We ran OFR2 on SrCaMgPSb (space group Cmc21) and found that its formation energy is -1.09 eV per atom.

When lanthanum monogermanide (space group Cmcm, #63) is calculated with DFT (PBEsol), the bulk modulus is 67 GPa.

We ran r2SCAN meta-GGA on Na2BaSiO4 (space group I-42m, #121) and found that its quadrupole coupling size (O) is 2.39 MHz and its highest NQR line (O) is 0.702 MHz.

We ran r2SCAN+rVV10 shifted to the HSE06 gap on cesium cerium promethium sulfide (Cs2CePmS4) (space group P2/m, #10) and found that its refractive index at 589 nm (perpendicular to the ab plane) is 2.02, its refractive index at 589 nm (along b) is 2.10 and its refractive index at 589 nm (along a) is 2.10.

We ran r2SCAN meta-GGA on Ca6InGa (space group I4/mmm) and found that its elastic constant (C11) is 44.7 GPa, its elastic constant (C12) is 11.0 GPa, its elastic constant (C13) is 19.0 GPa, its elastic constant (C33) is 33.6 GPa, its elastic constant (C44) is 22.2 GPa and its elastic constant (C66) is 19.0 GPa.

We ran r2SCAN shifted to the HSE06 gap on Na3Cr2SbS6 (space group C2/m, #12) and found that its calculated onset above band gap is 0.14 eV, its onset of direct absorption at 10 per μm is 3.04 eV, its direct absorption at 589 nm is 4.0 per μm and its efficiency of an ideal solar cell 0.5 μm thick by direct absorption is 22.5 %.

When La8In2Al intermetallic (space group C2/m, #12) is calculated with r2SCAN meta-GGA, the magnetisation is 0.013 T and the spin polarisation at Fermi level is 8 %.

When NbSeS (space group R3m, #160) (2 + 2 superlattice) is calculated with r2SCAN+D3(BJ), the elastic constant C33 is 51.00 GPa, the elastic constant C44 is 11.39 GPa and the Poisson's ratio (Hill average) is 0.261.